DFT results

monoclinic Re2MoS4SeTe (#8) | rVV10 | enthalpy of mixing ΔH_mix from the Cm end members Mo3S4SeTe and Re3S4SeTe -27.40 meV atom⁻¹